With HSE06 with spin-orbit coupling, we obtain for Al1 Li1 Te2 (P3m1) an overall share of the conduction edge's spins on one axis in HSE06 of 50 %, an excess of the least direct gap over the band gap with spin-orbit coupling in HSE06 of 0.00 eV and a valley splitting of the valence edge in HSE06 of 0.000 meV.

Calculations on Bi1 In1 Se2 Te1 (R3m) with HSE06 with spin-orbit coupling yield an overall share of the conduction edge's spins on one axis in HSE06 of 50 %, a valley splitting of the valence edge in HSE06 of 0.000 meV and an excess of the least direct gap over the band gap with spin-orbit coupling in HSE06 of 0.03 eV.

With HSE06 with spin-orbit coupling, we obtain for Ga2B3N3Te2 (P3) an overall share of the conduction edge's spins on one axis in HSE06 of 50 %, an excess of the least direct gap over the band gap with spin-orbit coupling in HSE06 of 0.01 eV and a valley splitting of the valence edge in HSE06 of 0.000 meV.